First-principles data

CdSn$_{2}$As$_{2}$ [R$\bar{3}$m] by r2SCAN+rVV10 → crystallographic density D$_{x}$ 6.84 g/cm³, E$_{hull}$ (compound itself excluded from the hull) 40 meV/atom, cohesion energy 2.96 eV atom⁻¹, D(E$_{F}$) 0.26 per eV per atom
a-(Al$_{2}$O$_{3}$)$_{0.55}$(HfO$_{2}$)$_{0.45}$ by r2SCAN+rVV10 (remark: a learned potential made the glass) → mass density ρ$_{m}$ 5.41 g/cm³
Ba$_{2}$MnTe$_{3}$ [Cmcm] by r2SCAN+rVV10 (remark: elastically unstable) → crystallographic density D$_{x}$ 5.15 g/cm³
NiB$_{2}$S$_{4}$O$_{16}$ [C2/c] by r2SCAN+U → crystallographic density D$_{x}$ 2.86 g/cm³
Ti$_{2}$GaN [R$\bar{3}$m] by r2SCAN → crystallographic density D$_{x}$ 5.77 g/cm³, cohesion energy 5.52 eV atom⁻¹, D(E$_{F}$) 0.411 per eV per atom [experiment: Ti2GaN (hexagonal, P63/mmc): density 5.75 g/cm³ (calculated from lattice parameters)]
a-(In$_{2}$O$_{3}$)$_{0.518}$(Ga$_{2}$O$_{3}$)$_{0.268}$(SnO$_{2}$)$_{0.214}$ by r2SCAN+rVV10 (remark: a learned potential made the glass) → mass density ρ$_{m}$ 6.42 g/cm³
Co$_{2}$UN$_{2}$ [R$\bar{3}$m] by r2SCAN → crystallographic density D$_{x}$ 9.34 g/cm³, E$_{hull}$ (compound itself excluded from the hull) 296 meV/atom, cohesion energy 5.54 eV atom⁻¹, D(E$_{F}$) 0.53 per eV per atom
a-(Al$_{2}$O$_{3}$)$_{0.425}$(Y$_{2}$O$_{3}$)$_{0.242}$(SiO$_{2}$)$_{0.333}$ by a learned potential → dens. 3.518 g/cm³, number density n 77.858 atoms/nm³, mean coordination number (CN) of cations 4.905
Bi$_{4}$W$_{3}$O$_{15}$ [Ima2] by r2SCAN → crystallographic density D$_{x}$ 8.92 g/cm³, E$_{hull}$ (compound itself excluded from the hull) 3 meV/atom, cohesion energy 5.37 eV atom⁻¹
UHfNb$_{2}$C$_{4}$ [R3m] by r2SCAN → crystallographic density D$_{x}$ 10.85 g/cm³, E$_{hull}$ (compound itself excluded from the hull) 39 meV/atom, cohesion energy 7.57 eV atom⁻¹, D(E$_{F}$) 0.57 per eV per atom
Na$_{4}$Cr$_{3}$UO$_{14}$ [P$\bar{1}$] by r2SCAN+rVV10 → crystallographic density D$_{x}$ 3.86 g/cm³, E$_{hull}$ (compound itself excluded from the hull) -23 meV/atom, cohesion energy 5.07 eV atom⁻¹
amorphous Fe$_{71}$Ge$_{6}$B$_{23}$ alloy by r2SCAN (remark: a learned potential made the glass) → dens. 7.315 g/cm³, average atomic coordination 11.89, bond length (mean) 2.460 angstrom, formation energy per atom 0.002 eV atom⁻¹
EuRh2 [Fd-3m], -1.2% biaxial strain in the (001) plane by PBEsol → crystallographic density D$_{x}$ 11.35 g/cm³, avg. NN distance r$_{NN}$ 2.776 angstrom, smallest first-neighbour distance of europium 3.082 angstrom, longest center-to-vertex distance in the Eu coordination polyhedron 3.240 angstrom, lattice strain Δd/d$_{0}$ of the (001) planes 1.422 %
TaNiSi [Pnma] by r2SCAN → crystallographic density D$_{x}$ 11.17 g/cm³, avg. NN distance r$_{NN}$ 2.394 angstrom, unit cell dimension a 6.185 angstrom, b lattice parameter 3.669 angstrom, c-axis length 7.014 angstrom, mean distance between the nickel site and the 12 closest atoms 2.652 angstrom
Ti3Sn2B4 [P-3m1] by r2SCAN → crystallographic density D$_{x}$ 6.16 g/cm³, E$_{hull}$ (compound itself excluded from the hull) 96 meV/atom, cohesion energy 5.77 eV atom⁻¹, D(E$_{F}$) 0.26 per eV per atom
tellurium trioxide [Fd$\bar{3}$m] by r2SCAN → crystallographic density D$_{x}$ 4.63 g/cm³, E$_{hull}$ (compound itself excluded from the hull) 28 meV/atom, cohesion energy 3.60 eV atom⁻¹ [experiment: TeO3 (R-3c): density 5.07 g/cm³]